First-principles data

r2SCAN with HSE06 band edges run on AuAsO4 (C2/c, #15), Si incorporated on the As sublattice finished: spectral width of the emission at T = 300 K (e⁻ capture, initial q = 0) = 0.33 eV
r2SCAN with HSE06 band edges run on Be2GeSiAs4 (I-4, #82), Be monovacancy, site 2a at 0 0 0 (remark: further charges may be stable) finished: emission linewidth at 300 K for hole capture by the -2 charge state = 0.18 eV
r2SCAN+rVV10 with HSE06 band edges run on CdMgTe2 (P3m1, #156), Li incorporated on the Cd sublattice (remark: further charges may be stable) finished: spectral width of the emission at T = 300 K (e⁻ capture, initial q = 0) = 0.34 eV
r2SCAN+rVV10 with HSE06 band edges run on fibrous red P (P-1), S on P's site, site 2i at 0.29 0.37 0.33 finished: spectral width of the emission at T = 300 K (e⁻ capture, initial q = +1) = 0.51 eV
hybrid DFT (HSE06) run on cubic diamond (C), Na interstitial defect (remark: further charges may be stable) finished: emission linewidth at 300 K for hole capture by the 0 charge state = 0.71 eV
r2SCAN with HSE06 band edges run on Bi2La4O9 (P1, #1), Cl incorporated on the O sublattice, site 1a at 0.17 0.6 0.58 finished: emission linewidth at 300 K for hole capture by the -1 charge state = 0.50 eV
r2SCAN with HSE06 band edges run on ceria (CeO2) (Fm-3m), interstitial Zn (remark: further charges may be stable) finished: emission linewidth at 300 K for hole capture by the +1 charge state = 0.39 eV
r2SCAN with HSE06 band edges run on 2H-BaNiO3 (P63/mmc), Y on Ba's site finished: emission linewidth at 300 K for hole capture by the 0 charge state = 0.58 eV
r2SCAN with HSE06 band edges run on SrZr4(PO4)6 (R-3), Sr vacancy (remark: further charges may be stable) finished: spectral width of the emission at T = 300 K (e⁻ capture, initial q = -1) = 0.86 eV
r2SCAN+rVV10 with HSE06 band edges run on MgCd2Te3 (Cc), Cd vacancy, site 4a at 0.0 0.25 0.5 (remark: further charges may be stable) finished: spectral width of the emission at T = 300 K (e⁻ capture, initial q = -1) = 0.29 eV
r2SCAN with HSE06 band edges run on YTbRb2O4 (P-3m1, #164), Tb antisite on the Rb site finished: emission linewidth at 300 K for hole capture by the +1 charge state = 0.66 eV
r2SCAN with HSE06 band edges run on ScIn(BO3)2 (R-3), N on O's site (remark: further charges may be stable) finished: spectral width of the emission at T = 300 K (e⁻ capture, initial q = 0) = 0.77 eV
r2SCAN+rVV10 with HSE06 band edges run on DyRbS2 (R-3m, #166), Fe incorporated on the Dy sublattice finished: emission linewidth at 300 K for hole capture by the -1 charge state = 0.35 eV
r2SCAN with HSE06 band edges run on GaSr2SbO6 (I4/m, #87), O monovacancy, site 4e at 0 0 0.25 (remark: further charges may be stable) finished: emission linewidth at 300 K for hole capture by the +1 charge state = 0.68 eV
r2SCAN with HSE06 band edges run on Pr4Na5Si4O16F (I-4, #82), S incorporated on the F sublattice (remark: further charges may be stable) finished: spectral width of the emission at T = 300 K (e⁻ capture, initial q = 0) = 0.72 eV
r2SCAN with HSE06 band edges run on Ca4GeN4 (P21/c, #14), Ge antisite on the N site, site 4e at 0.4 0.52 0.61 (remark: further charges may be stable) finished: emission linewidth at 300 K for hole capture by the -1 charge state = 0.44 eV
r2SCAN with HSE06 band edges run on rutile GeO2 (P42/mnm), Al on Ge's site (remark: further charges may be stable) finished: spectral width of the emission at T = 300 K (e⁻ capture, initial q = 0) = 0.66 eV
r2SCAN with HSE06 band edges run on Mg4ZrN4 (P-1), Li on Mg's site, site 2i at 0.24 1.0 0.08 (remark: further charges may be stable) finished: spectral width of the emission at T = 300 K (e⁻ capture, initial q = 0) = 0.49 eV
hybrid DFT (HSE06) run on ZnTe, Ti incorporated on the Zn sublattice finished: spectral width of the emission at T = 300 K (e⁻ capture, initial q = +1) = 0.25 eV
r2SCAN with HSE06 band edges run on tetragonal ZrO2, Ni incorporated on the Zr sublattice (remark: further charges may be stable) finished: spectral width of the emission at T = 300 K (e⁻ capture, initial q = -1) = 0.62 eV
r2SCAN+rVV10 with HSE06 band edges run on AcCl3 (P63/m), Hf on Ac's site (remark: further charges may be stable) finished: emission linewidth at 300 K for hole capture by the 0 charge state = 0.48 eV
r2SCAN+rVV10 with HSE06 band edges run on α-V2O5, interstitial vanadium (remark: further charges may be stable) finished: spectral width of the emission at T = 300 K (e⁻ capture, initial q = +4) = 0.45 eV
r2SCAN with HSE06 band edges run on Sr6YAlB6O18 (R-3, #148), B monovacancy finished: spectral width of the emission at T = 300 K (e⁻ capture, initial q = -2) = 0.72 eV
r2SCAN with HSE06 band edges run on Mg3TeO6 (R3, #146), interstitial Mg (remark: further charges may be stable) finished: emission linewidth at 300 K for hole capture by the 0 charge state = 0.71 eV